Calculated properties

compound; symmetry; method; remark; result
wurtzite aluminum nitride; P63mc, #186; WC; -; "cell volume V 42.21 Å³; number of formula units Z 2"
CsF2; I4/mmm; SevenNet-l3i5 (machine-learned potential); doubtful: it relaxed to a cell whose proportions differ from the given one's by over 8%; "cell volume V (Z = 2) 138.6 Å³; volume per atom 23.11 Å³"
monoclinic Cd2Sn2S3Se; Cm, #8; N12; -; "cell volume V 394.5 Å³; number of formula units Z 2; volume per atom 24.66 Å³"
KHg2AlS4; I222; r²SCAN+D3(BJ)+SOC; -; cell volume V (16 atoms) 402.5 Å³
cubic RbK2P; Fm-3m, #225; LDA; -; "cell volume V 467.1 Å³; number of formula units Z 4; volume per atom 29.20 Å³"
K3SmGa3B12S12I; P6322; AM05; -; "cell volume V 1352 Å³; number of formula units Z 2"
Ta6Nb6Pd3Pt; R3; MACE-MPA-0 (machine-learned potential); -; "cell volume V (hexagonal axes) 830.9 Å³; number of atoms in the cell 48"
trigonal InBNP; P3m1, #156; PBE; -; cell volume V (Z = 1) 56.48 Å³
wurtzite CuCl; P63mc; r²SCAN; -; "cell volume V 76.86 Å³; number of atoms in the cell 4; volume per atom 19.22 Å³"
rhombohedral PbB2GeO6; R-3, #148; MACE-MPA-0 (machine-learned potential); -; cell volume V (hexagonal axes, Z = 3) 340.9 Å³
tetragonal ordered AlP0.75As0.25; P-4m2, #115; PBEsol; -; "cell volume V (8 atoms) 168.4 Å³; volume per atom 21.05 Å³"
Fe2Co13; P-1; r²SCAN; -; cell volume V (15 atoms) 164.2 Å³
Sn11C; P3m1; PBEsol; -; "cell volume V 379.0 Å³; number of formula units Z 1; volume per atom 31.59 Å³"
ZrSiN2O; Cc; PET-OMAD-S (machine-learned potential); -; "cell volume V 306.5 Å³; number of formula units Z 4"
tetragonal CuInGeS4; I-4, #82; optB88-vdW; -; cell volume V (14 atoms) 319.3 Å³
tetragonal BaGa4Si3; P4/mmm, #123; PBEsol; -; "cell volume V (8 atoms) 159.0 Å³; volume per atom 19.87 Å³"